Computed values

Formula  Space group  System  Method  Remark  Result
LaTiNbGe2  I-4m2  -  r2SCAN  metallic, and in good metals electrons carry most of the heat  bulk over shear modulus 1.92; longitudinal sound speed 5.11 km/s; transverse sound speed 2.83 km/s; mean sound speed 3.15 km/s; Debye temperature 342 K; minimum lattice thermal conductivity 0.79 W/(m K)
Ca6As2PCl3  C2/m  -  HSE06  -  calculated band gap 2.11 eV
hexagonal sodium bismuthide  P6₃/mmc, #194  hole-type charge carriers  HSE06+SOC  -  Seebeck coefficient at 900 K (doping 1e+18 per cm³) -46 μV/K; Seebeck coefficient at 900 K (doping 1e+19 per cm³) -12 μV/K; Seebeck coefficient at 900 K (doping 1e+20 per cm³) 165 μV/K; Seebeck coefficient at 900 K (doping 1e+21 per cm³) 102 μV/K
L12 Pt3Sn  Pm-3m  (110) surface, ending in half a plane of Pt over PtSn  r2SCAN  -  tensile surface stress averaged over directions 1.6 N/m